First-principles data

r²SCAN with HSE06 band edges predicts that Co at the Mg position (Co_Mg) in chalcopyrite magnesium germanium diphosphide (in the growth limit that most favours this defect) has a defect formation energy at the valence band maximum (q = -3) of 8.09 eV. r²SCAN+rVV10 predicts that tetragonal Sr7Sb3O2 in I4/mmm has a Sr-4d N(EF) per eV per Sr atom of 0.43, a Sb-5s N(EF) per eV per Sb atom of 0.005, a Sb-5p N(EF) per eV per Sb atom of 0.056 and an O-2p N(EF) per eV per O atom of 0.015. r2SCAN meta-GGA gives the (110) surface of cubic V3Sc2Ag3O12 in Ia-3d a surface ionization potential of 5.59 eV. r2SCAN meta-GGA predicts that Cu2AgAu9 in P4/mmm has a N(EF) of 0.28 per eV per atom. r2SCAN meta-GGA gives CeCoSi3 in Fmm2 (remark: doubtful: a label or description may not fit the structure that was computed) a unit cell dimension a of 5.791 Å and a b-axis length of 5.796 Å. r2SCAN meta-GGA predicts that tetragonal Ga10Os3Tm2 in P4/mbm has a minimum Os–Ga interatomic distance of 2.61 Å, a Ga–Ga nearest-neighbor distance of 2.62 Å and a minimum Tm–Ga interatomic distance of 2.90 Å. HSE06 hybrid DFT predicts that Li migration by the interstitial mechanism in BN (zinc-blende, charge +1) (remark: this method missed its lab check) has an Em (3D) of 1.79 eV. r2SCAN meta-GGA gives the (021) surface of orthorhombic ZrSb in Cmcm (Zr-terminated, with Sb and 2 Zr beneath and, on the other side, Sb-terminated, with Sb beneath) an avg. surface energy γs of 1.26 J/m^2 and an average isotropic surface stress (positive = tensile) of 0.9 N/m. r²SCAN+rVV10 gives Y2SiI2 in P-3m1 an electron DOS effective mass of 1.1 m0, a Nc at room temperature of 3.1e+19 per cm³, a splitting between the lowest and second-lowest conduction bands of 2.58 eV, a mh of 0.95 m0, a density-of-states mass md* for holes of 2.0 m0 and an effective density of states in the valence band at room temperature of 6.9e+19 per cm³. r2SCAN meta-GGA predicts that tetragonal AgNiLaP2 in P4/nmm has an average QTAIM atomic volume of La of 20.1 Å3, an average QTAIM atomic volume of Ni of 11.8 Å3, an average QTAIM atomic volume of Ag of 17.9 Å3 and an average QTAIM atomic volume of P of 18.9 Å3. r2SCAN meta-GGA predicts that Ba2Zn3Si4 in C2/m has a volume-normalised absorption cross-section of a small spherical particle in water over 400–700 nm of 12 μm²/μm³ and a volume-normalised absorption cross-section of a small spherical particle in water over 700–1350 nm of 5.1 μm²/μm³. DFT-LDA gives tetragonal Al4InP3As2 in I-4m2 a softest optical mode frequency at q = 0 (negative if unstable) of 54.99 1/cm. r2SCAN meta-GGA predicts that orthorhombic NbMgSc2 in Cmmm has a volume-normalised absorption cross-section of a small spherical particle in water over 400–700 nm of 18 μm²/μm³ and a volume-normalised absorption cross-section of a small spherical particle in water over 700–1350 nm of 5.3 μm²/μm³. vdW-DF gives orthorhombic AlInScMg in Pmmm (remark: doubtful: it includes the strain energy of another functional's geometry) an E_f of -0.30 eV/atom. r²SCAN+rVV10 gives Fm-3m BaO(100) on P63/m Si3N4(10-10) a work of separation of 2.57 J/m^2 and a shortest nearest-neighbor distance across the interface of 1.64 Å. r²SCAN+D4 predicts that C14 Laves phase Fe2Nb in P63/mmc has a net magnetization of 1.47 μB per atom.